lithium gadolinium uranium nitride Li6Gd2UN6 (P-31m, trigonal), 155Gd Mössbauer effect / DFT-r2SCAN / gadolinium isomer shift δIS (rel. to source in SmPd3 matrix) 0.45 mm/s / nuclear quadrupole coupling constant of gadolinium 5.79 mm/s / principal EFG component Vzz at the Gd site 13.2 ×10²¹ V/m² / ηQ(Gd) 0.00
GdRuO3 (Pnma), 155Gd Mössbauer spectrum / DFT-r2SCAN / gadolinium isomer shift δIS (rel. to source in SmPd3 matrix) 0.58 mm/s / nuclear quadrupole coupling constant of gadolinium -6.52 mm/s / principal EFG component Vzz at the Gd site -14.8 ×10²¹ V/m² / ηQ(Gd) 0.02
GdPdTl (P-62m), 155Gd Mössbauer spectrum / DFT-r2SCAN / gadolinium isomer shift δIS (rel. to source in SmPd3 matrix) 0.37 mm/s / nuclear quadrupole coupling constant of gadolinium 1.33 mm/s / principal EFG component Vzz at the Gd site 3.02 ×10²¹ V/m² / ηQ(Gd) 0.72
RbGdTeSe (R3m, rhombohedral), 155Gd Mössbauer effect / r2SCAN+rVV10 / gadolinium isomer shift δIS (rel. to source in SmPd3 matrix) 0.53 mm/s / nuclear quadrupole coupling constant of gadolinium 1.11 mm/s / principal EFG component Vzz at the Gd site 2.52 ×10²¹ V/m² / ηQ(Gd) 0.02